Calculated properties

At the r2SCAN meta-GGA level, ScAg3 (space group Pmmn) (remark: metallic, and in good metals electrons carry most of the heat) shows a κ_el at 300 K from the Wiedemann–Franz relation of 59 W/m·K, a bulk modulus divided by modulus of rigidity of 2.75, a longitudinal wave velocity of 4.18 km/s, a shear sound velocity of 2.07 km/s, a mean sound speed of 2.32 km/s, a θ_Debye of 263 K and a glass limit of κ_lat of 0.67 W/m·K.

According to r2SCAN meta-GGA, orthorhombic AlAu2Mg6 (space group Immm) has an Au 5d PDOS at E_F (states/eV/Au atom) of 0.035 and an Al 3p PDOS at E_F (states/eV/Al atom) of 0.44.

According to r2SCAN meta-GGA, Ca2Rh3As2 (space group C2/m) has an unscreened Drude plasma energy of 3.25 eV, a minimum unscreened ħω_p over polarizations of 1.97 eV, an energy of the lowest-lying plasmon of 15.79 eV, a localized surface plasmon resonance quality factor −ε_1/ε_2 at 633 nm of 0.04, a solar-weighted absorptance of an optically thick sample of 46 % and a daylight transmittance of a 10 nm film of 32 %.

At the DD-r2SCANH level, monoclinic MgBa2B2O6 (space group C2/m) (in the Sr2MgB2O6 lattice) shows a calculated bandgap energy of 8.6 eV.

According to r2SCAN with spin–orbit coupling, electron transport in rhombohedral ErHCl (space group R-3m) (remark: The undoped crystal's own electrons and holes change the coefficient by 10 μV/K or more up to 10²¹ per cm³ at 300 K, up to 10²¹ at 600 K and up to 10²¹ at 900 K, and the second set's often at heavier doping and lower temperature too. Those values hang on the overlap, and on giving electrons and holes the same relaxation time. r2SCAN can close a real gap. In the DFT code and without spin-orbit coupling, HSE06 gives these bands no gap) has a thermoelectric power (TEP) at 600 K with doping of 1e+18 per cubic centimetre of -33 μV K⁻¹, a thermoelectric power (TEP) at 600 K with doping of 1e+19 per cubic centimetre of -33 μV K⁻¹, a thermoelectric power (TEP) at 600 K with doping of 1e+20 per cubic centimetre of -35 μV K⁻¹ and a thermoelectric power (TEP) at 600 K with doping of 1e+21 per cubic centimetre of -38 μV K⁻¹.

According to r2SCAN+rVV10, orthorhombic AuGdBaSe3 (space group Cmcm) has a hole effective mass along a of 0.32 m₀, a m_h* (∥ c) of 1.1 m₀ and a hole effective mass along [010] of 1.4 m₀.

At the r2SCAN meta-GGA level, monoclinic Zn8Au3Y3 (space group C2/m) shows an interband contribution to ε_2 at 3 eV of 9.7 and an interband contribution to ε_2 at 5 eV of 8.5.

At the r2SCAN meta-GGA level, Sm2DyYN4 (space group P2/m) (remark: 4f levels left out) shows a calculated E_g^dir of 0.30 eV.

At the r2SCAN+rVV10 level, amorphous Zr75Al15Ta10 oxide (remark: a learned potential made the glass) shows a mass density of 5.53 g/cc.

At the r2SCAN+U+rVV10 level, triclinic PdCo2RbBr8 (space group P-1) shows a magnetic polarization J of 0.17 T.

At the HSE06 hybrid DFT level, trigonal PbGeSeO6 (space group P312) (uniaxial strain ∥ [0001]: -0.75%) shows a calculated smallest direct gap of 3.705 eV, an energy relative to the unstrained structure of 0.398 meV atom⁻¹ and a uniaxial stress (tension positive) of -1.020 GPa.

According to r2SCAN+U, trigonal VMgCaF6 (space group P-31c) has an average volume of calcium atoms by Bader partitioning of 12.0 Å³, an average volume of magnesium atoms by Bader partitioning of 4.4 Å³, an average volume of vanadium atoms by Bader partitioning of 10.5 Å³ and an average volume of fluorine atoms by Bader partitioning of 15.0 Å³.

At the r2SCAN meta-GGA level, TaRu3 (space group Pm-3m) shows a phonon cutoff energy of 26 meV.

According to HSE06 hybrid DFT, monoclinic PdAgCaF6 (space group C2/c) has a calculated E_g^dir of 1.83 eV.

According to r2SCAN meta-GGA, tetragonal Zn12CuHf3 (space group P4/mmm) has a Hf 5d PDOS at E_F (states/eV/Hf atom) of 1.08, a Cu 3d PDOS at E_F (states/eV/Cu atom) of 0.054 and a Zn 3d PDOS at E_F (states/eV/Zn atom) of 0.011.

According to LDA+SOC, La2C (space group P-3m1) has a mean density of states in a window of roughly ±0.2 eV centred on E_F of 0.772 states/eV per atom and a mean carrier speed at the Fermi energy of 3.393 10⁵ m/s.